DFT results

According to PBEsol+DMFT, Y3Rh2Ag (P4/mmm) has an electronic heat capacity coefficient of 10.650 mJ/(mol K²). At the PBEsol+DMFT level, YSc2Rh3Ni6 (C2/m) shows an electronic heat capacity coefficient of 77.63 mJ/(mol K²). According to PBEsol+DMFT, Ti5Ga (Cmmm) has an electronic heat capacity coefficient of 25.536 mJ/(mol K²). At the PBEsol+DMFT level, WRu3Al2 (P4/mmm) shows an electronic heat capacity coefficient of 9.702 mJ/(mol K²). According to PBEsol+DMFT, CoNiInBi (Pmn21) has an electronic heat capacity coefficient of 8.660 mJ/(mol K²). According to PBEsol+DMFT, VSn3Se8 (P-3m1) (-1.5% biaxial strain in the (0001) plane) has an electronic heat capacity coefficient of 46.33 mJ/(mol K²). According to PBEsol+DMFT, IrCo (I41/amd) has an electronic heat capacity coefficient of 10.062 mJ/(mol K²). At the PBEsol+DMFT level, Hf5Mo (Cmmm) shows an electronic heat capacity coefficient of 15.126 mJ/(mol K²). At the PBEsol+DMFT level, TaNb2Mo3 (P4/mmm) shows an electronic heat capacity coefficient of 9.246 mJ/(mol K²). At the PBEsol+DMFT level, VCoPtPd (I-4m2) shows an electronic heat capacity coefficient of 13.948 mJ/(mol K²). At the PBEsol+DMFT level, Ru4Rh3Co (Pm) shows an electronic heat capacity coefficient of 33.944 mJ/(mol K²). At the PBEsol+DMFT level, TiPdAu (I4mm) (-3% uniaxial strain along [110]) shows an electronic heat capacity coefficient of 4.056 mJ/(mol K²). At the PBEsol+DMFT level, hcp ruthenium metal (Ru) (-0.75% uniaxial strain along [11-20]) shows an electronic heat capacity coefficient of 2.166 mJ/(mol K²). In experiments on unstrained Ru (A3, P63/mmc), the Sommerfeld coefficient is 2.8 mJ/(mol K²). At the PBEsol+DMFT level, the (110) Sc3Co2Pd surface (P4/mmm) (8.9 Å film) shows an electronic heat capacity coefficient of 15.804 mJ/(mol K²). According to PBEsol+DMFT, RuS4 (C2/c) has an electronic heat capacity coefficient of 6.490 mJ/(mol K²). At the PBEsol+DMFT level, Ag2NiAu (P4/mmm) (at 3 GPa) shows an electronic heat capacity coefficient of 9.732 mJ/(mol K²). According to PBEsol+DMFT, TiSnS2Se2 (C2/m) has an electronic heat capacity coefficient of 2.778 mJ/(mol K²). According to PBEsol+DMFT, Ni4InGe3 (Im-3m) has an electronic heat capacity coefficient of 10.040 mJ/(mol K²). At the PBEsol+DMFT level, a sheet of IrNi3Se8 (P-3m1) (2 layers) shows an electronic heat capacity coefficient of 18.83 mJ/(mol K²). At the PBEsol+DMFT level, A15 V3Pt shows an electronic heat capacity coefficient of 22.076 mJ/(mol K²). According to PBEsol+DMFT, TaVSi6C8 (Pm) (+3% uniaxial strain along [100]) has an electronic heat capacity coefficient of 23.09 mJ/(mol K²). At the PBEsol+DMFT level, ZnCo2Ga (Fm-3m) shows an electronic heat capacity coefficient of 6.464 mJ/(mol K²). According to PBEsol+DMFT, Ta2PdSb3 (P-4m2) has an electronic heat capacity coefficient of 9.090 mJ/(mol K²). At the PBEsol+DMFT level, NiAlPb (F-43m) shows an electronic heat capacity coefficient of 2.607 mJ/(mol K²).